Compound, Space group, Case, Method, Remark, Result
SrFe2(PO4)2·2H2O, C2/m, -, r²SCAN+U, -, mean Bader charge (Sr) 1.71 e; mean Bader charge (Fe) 1.53 e; mean Bader charge (H) 0.64 e; mean Bader charge (P) 3.87 e; mean Bader charge (O) -1.51 e
Ag2TcF6, P42/mnm, -, r2SCAN meta-GGA, -, field gradient Vzz (Ag) 1.99 ×10²¹ V/m²; field gradient's asymmetry (Ag) 0.97; field gradient Vzz (Tc) 2.14 ×10²¹ V/m²; field gradient's asymmetry (Tc) 0.07; quadrupole coupling size (Tc) 6.69 MHz; highest NQR line (Tc) 1.11 MHz
Ca2TaIr4Ge3, P-4m2, -, r2SCAN meta-GGA, -, "electrons per atom (filled shells, Ge 4p) 3.1; band centre from the Fermi level (filled shells, Ge 4p) -4.15 eV"
Ni5Cu2Zn2, C2/m, -, r2SCAN meta-GGA, -, states at the Fermi level per eV per atom of its element (Ni 3d) 1.09; states at the Fermi level per eV per atom of its element (Cu 3d) 0.18; states at the Fermi level per eV per atom of its element (Zn 3d) 0.014
Bi6CdNb3O18, P1, -, r2SCAN meta-GGA, -, field gradient Vzz (Cd) -8.02 ×10²¹ V/m²; field gradient's asymmetry (Cd) 0.54
MgPtSi, Pnma, -, r2SCAN meta-GGA, -, reflectance (450 nm) 50 %; reflectance (550 nm) 60 %; reflectance (633 nm) 66 %; reflectance (650 nm) 67 %
PrAlH6, R-3m, "(11-20) face, 12.6 Å thick layer", MACE-MPA-0 (machine-learned potential), -, surface energy 0.39 J/m2
Rb4HCl3, Cmmm, at a pressure of 8 GPa, HSE06+BSE, -, binding energy of the lowest direct exciton 1.110 eV; energy of the lowest bright exciton 4.269 eV; refractive index at 589 nm with excitons 1.837
TeSe2, R-3m, p-type conduction, r²SCAN+SOC, "The undoped crystal's own electrons and holes change the coefficient by 10 μV/K or more up to 10¹⁹ per cm³ at 300 K, up to 10²⁰ at 600 K and up to 10²⁰ at 900 K, and the second set's often at heavier doping and lower temperature too. Those values, of which some even have their sign reversed, hang on the gap, and on giving electrons and holes the same relaxation time. r2SCAN usually makes a gap too narrow. HSE06 gives these bands a gap of 0.21 eV", Seebeck coefficient at 900 K (doping 1e+18 per cm³) -14 μV/K; Seebeck coefficient at 900 K (doping 1e+19 per cm³) 25 μV/K; Seebeck coefficient at 900 K (doping 1e+20 per cm³) 253 μV/K; Seebeck coefficient at 900 K (doping 1e+21 per cm³) 175 μV/K
Ba2YCr3O7, Pmmm, -, r²SCAN+U, -, log moment slope with log volume 0.26; hydrostatic bulk modulus 139 GPa
Bi8Te9, R-3m, -, "Meep, on r²SCAN+rVV10", -, wire-grid extinction ratio at 248 nm 9.3 dB; wire-grid transmittance at 248 nm 37 %
NaAlSi, P4/nmm, -, r2SCAN meta-GGA, -, lowest optical phonon at the zone centre (negative if imaginary) 107.6 cm⁻¹
Y3Te2Se2, C2/m, -, r²SCAN+rVV10, -, formation energy -1.93 eV/atom
NbSi, P213, -, r2SCAN meta-GGA, -, field gradient Vzz (Nb) 0.82 ×10²¹ V/m²; field gradient's asymmetry (Nb) 0.00; quadrupole coupling size (Nb) 6.31 MHz; highest NQR line (Nb) 1.05 MHz; field gradient Vzz (Si) -3.19 ×10²¹ V/m²; field gradient's asymmetry (Si) 0.00
amorphous InGaZnO4, -, "Ag on In's site, mean over sites", HSE06 hybrid DFT, this method failed its lab check; a learned potential made the glass; only 3 of 6 sites gave a value, effective correlation energy U (charge 0) 1.20 eV
NaLiTlMgSbSe4, P63mc, (21-30) face, r2SCAN meta-GGA, perhaps lowered by a distortion, surface energy 0.35 J/m2
Ba(SH)2, P-3m1, -, r²SCAN+rVV10, -, mean Bader charge (Ba) 1.55 e; mean Bader charge (H) -0.03 e; mean Bader charge (S) -0.75 e
MgGa12Al6, R-3m, -, r2SCAN meta-GGA, -, colour CIELAB (L*) 94; colour CIELAB (a*) 0.00; colour CIELAB (b*) 1; colour CIELAB (C*) 1
BaMnP2O7, P21/c, -, r²SCAN+U, -, density 3.93 g/cm³; energy above competing phases -6 meV/atom
MgMnCr4Se8, F-43m, evaluated at temperature T = 600 K, r2SCAN meta-GGA, -, cubic forces at classical thermal displacements percent of harmonic 24; four phonon percent of heat carrying phonons scattering 9; tunnelling percent of conductivity 4
WFeNi2, I4/mmm, -, r2SCAN meta-GGA, -, quadrupole coupling size (Ni) 5.71 MHz; highest NQR line (Ni) 2.85 MHz
amorphous Al38K25Ca21Si16 oxide, -, -, r²SCAN+rVV10, a learned potential made the glass, density 2.64 g/cm³
Pb2Zn3(PO4)2(TeO3)2, P21/c, -, r2SCAN meta-GGA, -, gap slope with pressure -7.2 meV/GPa; theoretical gap slope with log volume 0.47 eV; theoretical least direct gap slope with log volume -0.11 eV; hydrostatic bulk modulus 65.6 GPa
Ba2CuWO6, C2/m, -, r2SCAN meta-GGA, -, elastic constant (C11) 170 GPa; elastic constant (C12) 71.2 GPa; elastic constant (C13) 58.7 GPa; elastic constant (C22) 217 GPa; elastic constant (C23) 71.4 GPa; elastic constant (C33) 200 GPa